Computed values

Na2NdBiS4 (space group P2/m) was studied in DFT (r2SCAN), where its volume per atom equals 24.2 Å³/atom.

Zn2Cu2BaAs3 (space group Cmcm) was studied in DFT (r2SCAN), where its Bader partial charge averaged over Ba sites equals 1.34 e, its Bader partial charge averaged over Cu sites equals 0.18 e, its Bader partial charge averaged over Zn sites equals 0.49 e and its Bader partial charge averaged over As sites equals -0.89 e.

P42/mnm FeF2(001) on P-4m2 HgCdTe2(001) [zincblende (100)] was studied in r²SCAN+rVV10, where its work per unit area to separate the interface into two free surfaces equals 0.591 J/m2, its shortest interfacial contact distance equals 2.76 Å and its interfacial dipole equals -0.361 eV.

SnAu4Ag3 (space group I4/mmm) was studied in DFT (r2SCAN), where its real part of the dielectric constant at a wavelength of 633 nm equals -17 and its imaginary part of the relative permittivity at 633 nm equals 13.

Within GAM, Co5Mn4 (space group I4/mmm) is found to have a volume per atom of 12.6 Å³/atom.

Within HSE06 + spin-orbit coupling, conduction-band electrons in half-Heusler BiNiSc is found to have a thermopower at room temperature for a doping level of 1e+18 cm⁻³ of -156 μV/K, a thermopower at room temperature for a doping level of 1e+19 cm⁻³ of -373 μV/K, a thermopower at room temperature for a doping level of 1e+20 cm⁻³ of -196 μV/K and a thermopower at room temperature for a doping level of 1e+21 cm⁻³ of -52 μV/K.

Within r²SCAN+rVV10, L12 TiZn3 (space group Pm-3m) is found to have a DOS near E_F (about ±0.4 eV) of 0.691 states/eV per atom.

Cr2BiGeO8 (space group Cmmm) was studied in r²SCAN+U, where its calculated band gap with SOC equals 0.00 eV.

Within DFT (r2SCAN), ZrHf2GeO8 (space group I-42m) is found to have a powder SHG coefficient of 2.21 pm/V, a max. d_SHG (all polarizations parallel) of 3.02 pm/V and a Miller's delta of 0.047 pm/V.

Within DFT (r2SCAN), Ga3Pt2Y (space group C2/m) is found to have a PDOS(E_F) of yttrium 4d orbitals per eV per atom of Y of 0.64, a PDOS(E_F) of platinum 5d orbitals per eV per atom of Pt of 0.26, a PDOS(E_F) of gallium 4s orbitals per eV per atom of Ga of 0.045 and a PDOS(E_F) of gallium 4p orbitals per eV per atom of Ga of 0.33.

A random solid solution of Sc0.369Y0.631N (space group Fm-3m) was studied in DFT (r2SCAN), where its mixing energy per atom (ΔE_mix) equals 59.9 meV atom⁻¹, its regular-solution interaction parameter equals 0.514 eV per shared site, its density ρ equals 5.34 g/cm³ and its volume in excess of the Vegard's law prediction equals 0.7 %.

PtS2 (space group R-3m) (-1.2% biaxial strain in the (0001) plane) was studied in GW (G₀W₀@PBE), where its calculated minimum direct band gap equals 1.466 eV.

Within DFT (r2SCAN), Ru6ZrSc5 (space group Immm) (remark: metallic, and in good metals electrons carry most of the heat) is found to have a ratio of bulk modulus to shear modulus of 2.43, a P-wave velocity V_P of 5.62 km/s, a shear-wave speed c_s of 2.90 km/s, a Debye-averaged speed of sound of 3.25 km/s, a θ_D of 380 K and a κ_L,min of 0.98 W/m·K.

Within r²SCAN, harmonic, Au3K2 (space group Immm) is found to have a highest phonon frequency calculated with r2SCAN of 156 cm⁻¹, a r2SCAN frequency of the softest cell-doubling mode (imaginary shown as negative) of 20 cm⁻¹, a ratio of the frequencies just above and just below the lowest phonon gap in r2SCAN (1 for a gapless spectrum) of 1, an RMS displacement of Au along one axis at 0 K (r2SCAN) of 0.03884 Å, a gold phonon band centre ω_av (r2SCAN) of 73 cm⁻¹ and an average force constant of the Au atoms from the r2SCAN meta-GGA of 77 N/m.

TaIr5Al4 (space group P4/mmm) was studied in DFT (r2SCAN), where its reflectance at 450 nm equals 41 %, its reflectance at 550 nm equals 45 %, its reflectance at 633 nm equals 52 % and its reflectance at 650 nm equals 52 %.

Within r²SCAN+rVV10, BiInY2 (space group Cmcm) is found to have a G-modulus of 34.4 GPa, a modulus of elasticity in tension of 86.7 GPa, a Poisson's ratio ν of 0.26, a density ρ of 7.01 g/cm³, a bulk modulus B of 59.9 GPa and a universal elastic anisotropy index of 1.0.